Q: What does r2SCAN meta-GGA give for orthorhombic intermetallic Rh$_4$Sn$_5$ (space group Fmmm)?
A: The volume of the unit cell (72 atoms) is 1403 Å³.

Task: estimate the MACE-MPA-0 (machine-learned potential) result for Mg4HgSTe4 (space group R3m).
Answer: unit-cell volume (hexagonal axes, 30 atoms) 980.0 Å³

Q: What does PET-MAD-S 1.6 (machine-learned potential) give for tetragonal GeSi$_3$ (space group P$\bar{4}$m2)?
A: The unit cell volume is 83.01 Å³ and the number of formula units Z is 1.

Q: What does r2SCAN+rVV10 give for hexagonal GeI$_2$ (space group P6$_3$mc)?
A: The unit-cell volume is 213.3 Å³ and the number of formula units Z is 2.

Task: estimate the r2SCAN meta-GGA result for cubic barium tungsten indium oxide (Ba$_2$WInO$_6$) (space group Fm$\bar{3}$m).
Answer: conventional cell volume 566.8 Å³, number of atoms in the cell 40 and volume per atom 14.17 Å³

Task: estimate the r2SCAN+rVV10 result for tetragonal Sb (space group I4$_1$/amd).
Answer: unit cell volume (4 atoms) 114.6 Å³ and volume per atom 28.65 Å³

Task: estimate the r2SCAN+rVV10 result for orthorhombic tantalum iron arsenide (TaFe$_2$As$_3$) (space group Pnma).
Answer: volume of the unit cell (Z = 4) 374.6 Å³

Q: What does DFT (PBEsol) give for orthorhombic nickel silicide (Ni$_5$Si$_3$) (space group Cmmm)?
A: The unit-cell volume (Z = 2) is 170.7 Å³.